Simulation summary

ordered Fe₃Ge₀.₅Si₀.₅ in P4/mmm, tetragonal by DFT-r2SCAN → vibrational contribution to the entropy at 50 K 8.0 J/(mol K), vibrational contribution to the entropy at 100 K 30.0 J/(mol K), vibrational contribution to the entropy at 200 K 76.4 J/(mol K), vibrational contribution to the entropy at 298 K 110.8 J/(mol K), vibrational contribution to the entropy at 600 K 177.2 J/(mol K), vibrational contribution to the entropy at 1000 K 227.2 J/(mol K)
Ga₁₂CoSc₄ in Im-3m, cubic by DFT-r2SCAN → E_hull 15 meV/atom, cohesive energy (E_coh) 3.74 eV per atom, density of states at the Fermi energy 0.25 per eV per atom, bare electronic specific heat coefficient γ 10.0 mJ/(mol K²), crystal density 6.39 g/cm3
ordered Ta₀.₅Nb₀.₅ in Fd-3m, cubic by PBEsol+DMFT → coefficient of the T-linear term in the electronic heat capacity 3.442 mJ/(mol K²) [lab value: Ta0.5Nb0.5 (alloy, Im-3m): Sommerfeld coefficient 6.53 mJ/(mol K²)]
NbHfS₄ in P-3m1, trigonal by PBEsol+DMFT → coefficient of the T-linear term in the electronic heat capacity 7.446 mJ/(mol K²)